triclinic Li₇Sr₈Mg₃Ga₈Al₁₄N₃₁ in P1, #1 by r2SCAN => formation energy -1.1 eV/atom
monoclinic BaGdCl₅ in C2/c, #15 by r2SCAN => formation energy -2.8 eV/atom
tetragonal Mo₃Rh₂Pt in P4/mmm, #123 by PBEsol => formation energy -0.2 eV/atom
orthorhombic In₂Al₂As₃Bi in Amm2, #38 by PBEsol => formation energy -0.2 eV/atom
orthorhombic CsSCN in Pnma, #62 by HSEsol => formation energy -0.5 eV/atom; vs experiment: formation enthalpy -50 kcal/mol, or -0.542 eV/atom (298 K, thiocyanate)
FeIn31O32 in I4mm by r2SCAN => formation energy -1.5 eV/atom
orthorhombic CsPSeS₂ in Immm, #71 by r2SCAN+rVV10 => formation energy -0.8 eV/atom
tetragonal SrYF₅ in P4/mmm, #123 by WC (remark: doubtful: it includes the strain energy of another functional's geometry) => formation energy -4.2 eV/atom
tetragonal LaPdCuSn₂ in P4/nmm, #129 by r2SCAN => formation energy -0.7 eV/atom
monoclinic LiTaN₂ in C2/c, #15 by r2SCAN => formation energy -1.3 eV/atom
orthorhombic BaSr₅Si₂O₁₀ in Fmm2, #42 by r2SCAN => formation energy -3.2 eV/atom
rhombohedral Sr₂CuO₂F in R3̄m, #166 by r2SCAN => formation energy -2.6 eV/atom